In3Ag5S4 (Cm) / PBE (remark: doubtful: it relaxed to a cell whose proportions differ from the given one's by over 8%) / volume of the conventional unit cell 675.9 Å³ / number of atoms in the cell 24 / volume per atom 28.16 Å³
LuOCl (R-3m) / HSE06 / volume of the conventional unit cell (hexagonal axes) 362.7 Å³ / number of atoms in the cell 18 / volume per atom 20.15 Å³
V2CoNi2Si4 (P3m1) / PBEsol / volume of the conventional unit cell 118.9 Å³ / number of formula units Z 1
cubic iron (Fm-3m, no. 225) / revPBE (remark: doubtful) / volume of the conventional unit cell 41.62 Å³ / number of atoms in the cell 4 / volume per atom 10.40 Å³
tetragonal praseodymium tetraboride (P4/mbm, no. 127) / r2SCAN / volume of the conventional unit cell 219.6 Å³ / number of formula units Z 4
cubic LiMnNiSn (F-43m, no. 216) / PBE / volume of the conventional unit cell 239.2 Å³ / number of atoms in the cell 16
orthorhombic Ag4CdHgBr8 (Amm2, no. 38) / PBEsol / volume of the conventional unit cell 858.2 Å³ / number of formula units Z 2
B2 RuGa (Pm-3m, no. 221) / rVV10 / volume of the conventional unit cell 28.42 Å³ / number of atoms in the cell 2 / volume per atom 14.21 Å³
hexagonal CaAgAs (P-6m2, no. 187) / SevenNet-l3i5 (machine-learned potential) / volume of the conventional unit cell (Z = 1) 71.21 Å³ / volume per atom 23.74 Å³
trigonal strontium stannate (P3m1, no. 156) / MACE-MPA-0 (machine-learned potential) / volume of the conventional unit cell 71.67 Å³ / number of atoms in the cell 5
orthorhombic La2YGa4 (Immm, no. 71) / r2SCAN / volume of the conventional unit cell (14 atoms) 350.7 Å³
monoclinic KCoSi2O6 (C2/c, no. 15) / r2SCAN / volume of the conventional unit cell (Z = 4) 457.6 Å³ / volume per atom 11.44 Å³
tetragonal Rh2TaIn (P4/mmm, no. 123) / r2SCAN / volume of the conventional unit cell 64.36 Å³ / number of atoms in the cell 4
rhombohedral SbAl4PAs4 (R3m, no. 160) / LDA / volume of the conventional unit cell (hexagonal axes, 30 atoms) 714.8 Å³
rhombohedral Ge2SeTe (R-3m, no. 166) / r2SCAN0 / volume of the conventional unit cell (hexagonal axes) 579.0 Å³ / number of formula units Z 6
rhombohedral Ru2GeO (R3m, no. 160) / r2SCAN-L / volume of the conventional unit cell (hexagonal axes) 160.7 Å³ / number of atoms in the cell 12